First-principles data

Compound & Symmetry & Theory & Remark & Net moment [μB/formula unit] \\
\hline
tetragonal InHg₇Cu₁₆BiSi₇Te₃₂ & P-42m & HSEsol & - & 0.00 \\
Fe3CoPt3 & Cm & DFT-LDA & another spin order may be lower & 10.81 \\
tetragonal GePoO₄ & I4₁/a & r2SCAN meta-GGA & - & 0.00 \\
cubic AlNiVSc & F-43m & r2SCAN meta-GGA & - & 3.01 \\
trigonal Sn₂Ta₁₃C₁₂ & P-3m1 & r2SCAN meta-GGA & - & 0.00 \\
triclinic W₂NiLa₆O₁₃Cl₅ & P-1 & r2SCAN+rVV10 & the magnetic order is undecided & 1.00 \\
hexagonal Al₆Be₂Os₃Y & P6/mmm & r2SCAN meta-GGA & - & 0.00 \\
trigonal RhTlRbCl₆ & P312 & r2SCAN+rVV10 & - & 0.00 \\
trigonal RuBaAsO₆ & P312 & r2SCAN+rVV10 & not the ground state & 3.00 \\
monoclinic Tl₂Ge₂O₇ & P2₁/c & r2SCAN meta-GGA & - & 0.00 \\
tetragonal BiFe₄P & P4mm & revPBE & - & 0.00 \\
trigonal IrCu₂O₅ & P-3m1 & r2SCAN meta-GGA & - & 0.00 \\
orthorhombic Ge₁₁As₉ & Pnnm & r2SCAN meta-GGA & - & 0.00 \\
Cs2SiAs2 & Ibam & HSEsol & - & 0.00 \\
Hf2BI & P63/mmc & r2SCAN meta-GGA & - & 0.00 \\
LaMnSi2 & P21/m & r2SCAN meta-GGA & - & 0.00 \\
orthorhombic AgCoFeV & Pmmm & WC & doubtful; another spin order may be lower & 0.94 \\
orthorhombic LaAgCsCl₅ & Ima2 & r2SCAN+rVV10 & - & 0.00 \\
rhombohedral Sn₅Te₄S & R3m & r2SCAN+rVV10 & - & 0.00 \\
ZrCo2Ni & Cmcm & r2SCAN meta-GGA & - & 0.00 \\
LiPd7 & Fm-3m & r2SCAN meta-GGA & the magnetic order is undecided & 1.63 \\
LaScN2 & P4/nmm & r2SCAN meta-GGA & - & 0.00 \\
ZnGaTiN3 & Cc & r2SCAN meta-GGA & - & 0.00 \\
orthorhombic Ni₂CoFe & Cmmm & DFT (PBE) & - & 5.68 \\
andalusite-type Al₂GeO₅ & - & r2SCAN meta-GGA & - & 0.00 \\
tetragonal FeYB & P4/nmm & WC & - & 0.66 \\
tetragonal Zn₂Pd₅Pr & I4/mmm & DFT (PBEsol) & 4f moments left out & 0.00 \\
tetragonal CuAgSrSiSe₄ & I-4 & HSE06+D3 & - & 0.00 \\
tetragonal AuRe₄Ta₆ & I4/mmm & r2SCAN meta-GGA & - & 0.00 \\
orthorhombic NiPt₂Co & Cmmm & DFT (PBE) & - & 3.41 \\
triclinic Mg₂Sc₁₃ & P-1 & r2SCAN meta-GGA & - & 6.92 \\
Tl4GeTe3 & Cc & r2SCAN+rVV10 & - & 0.00 \\